Computed values

With HSE, we obtain for NiSi (Pmmn) a conventional cell volume of 44.99 Å³ and a number of formula units Z of 2.
With GGA-PBEsol, we obtain for Zn4S3Se (P3m1) a unit cell volume (8 atoms) of 160.0 Å³.
Calculations on SnRbBr₃ (Pm3̄m) with PBE+D3(BJ) yield a volume of the unit cell of 192.1 Å³, a number of formula units Z of 1 and a volume per atom of 38.41 Å³.
Calculations on ZrBa₂GeO₆ (P4/mmm) with vdW-DF-C09 yield a conventional cell volume of 133.8 Å³, a number of atoms in the cell of 10 and a volume per atom of 13.38 Å³.
With DFT-LDA, we obtain for YSc₂N₃ (Immm) a volume of the conventional unit cell (Z = 2) of 143.8 Å³ and a volume per atom of 11.98 Å³.
Calculations on Sr2TiBiS6 (R-3) with r²SCAN yield a unit cell volume (hexagonal axes) of 737.0 Å³ and a number of atoms in the cell of 30.
With PBE+D3(BJ), we obtain for WSSe (P6̄m2) a unit cell volume (12 atoms) of 222.8 Å³.
With r2SCAN+SOC, we obtain for Zn₂Cd₂LaBa (P3̄m1) a volume of the unit cell (Z = 1) of 168.4 Å³.